First-principles data

Crystal	Symmetry	Functional	Result
In5P2As2Sb	R3m	DFT-LDA	volume of the conventional unit cell (hexagonal axes, 30 atoms) 830.3 Å³; volume per atom 27.68 Å³
fcc Pb	-	EAM (force field)	cell volume V (4 atoms) 121.2 Å³
TlAgSc2Te4	Cmcm	HSE	unit-cell volume 942.7 Å³; number of atoms in the cell 32; volume per atom 29.46 Å³
MgZn2S3	R3m	DFT-LDA	volume of the unit cell (hexagonal axes) 362.3 Å³; number of atoms in the cell 18; volume per atom 20.13 Å³
CdAl2Se2Te2	P1	GGA-PBEsol	cell volume V (Z = 2) 397.6 Å³; volume per atom 28.40 Å³
Y2ScTe4	C2/m	r²SCAN	volume of the unit cell (14 atoms) 442.1 Å³
MgMn2O3	C2/m	r²SCAN	cell volume V (Z = 2) 123.5 Å³
Sc3Mg2In	P4/mmm	r²SCAN	unit cell volume (6 atoms) 137.1 Å³
ZnS	P6_3/mmc	rev-vdW-DF2	unit cell volume 67.05 Å³; number of formula units Z 2; volume per atom 16.76 Å³
LaGeP2	P-1	r²SCAN+rVV10	unit cell volume 357.8 Å³; number of atoms in the cell 16; volume per atom 22.36 Å³
InAl3As2Sb2	P3m1	GGA-PBEsol	cell volume V 217.9 Å³; number of atoms in the cell 8
NbV3O4(PO4)4	I4	r²SCAN+U	unit-cell volume (56 atoms) 646.2 Å³
AgMg2AlTe4	I-42m	HSE06+D3	conventional cell volume 489.6 Å³; number of atoms in the cell 16
KNaCdSn	F-43m	PET-OMat-S (machine-learned potential)	unit cell volume (16 atoms) 453.6 Å³
ordered BaCuP0.5As0.5	P-6m2	GGA-PBEsol	unit cell volume (6 atoms) 141.5 Å³
HfZr2N	Cmc21	GGA-PBEsol	unit-cell volume 277.4 Å³; number of formula units Z 4